Computed values

Compound	Space group	Case	Method	Median free path (heat carriers) [nm]	Median speed (heat carriers) [km/s]	Median lifetime (heat carriers) [ps]
ZnBeSe2	Pmn21	at 300 K	DFT (r2SCAN)	140	2.4	51
RbInSe₂O₆	Pnma	temperature: 300 K	DFT (r2SCAN)	9.4	1.8	4.6
SnRb₂As₂	Ibam	temperature: 300 K	r2SCAN+rVV10	8.8	1.6	5.0
HfBaN₂	P4/nmm	temperature: 300 K	DFT (r2SCAN)	14	2.2	7.7
AgGe₂As₃	Cc	temperature: 300 K	DFT (r2SCAN)	120	2.1	48
4H-BaRuO3	P63/mmc	at 300 K	DFT (r2SCAN)	14	2.2	6.6
RhCoSr₂O₆	C2/m	temperature: 300 K	r2SCAN+U	4.6	2.7	2.3
NbP2S8	P-4n2	at 600 K	DFT (r2SCAN)	20	1.5	8.8
SnCr₈Cu₃S₁₆	R3m	temperature: 600 K	DFT (r2SCAN)	57	3.0	16
B11 AgTi	P4/nmm	temperature: 300 K	DFT (r2SCAN)	9.4	2.3	4.5
Cd₂Na₄Si₃O₁₀	C2/c	temperature: 300 K	DFT (r2SCAN)	24	2.5	9.0
BaMnS2	Cmcm	at 300 K	r2SCAN+rVV10	8.2	2.1	4.1
Gd₂NBr₃	P-1	temperature: 600 K	r2SCAN+rVV10	4.6	1.9	2.7
Hg-1223 (HgCu₃Ca₂Ba₂O₈)	-	temperature: 300 K	DFT (r2SCAN)	7.3	2.4	2.9
VCdNaO₄	Cmcm	temperature: 300 K	DFT (r2SCAN)	7.7	2.5	3.2
Sr2HfS4	Pbam	at 300 K	r2SCAN+rVV10	13	2.2	6.5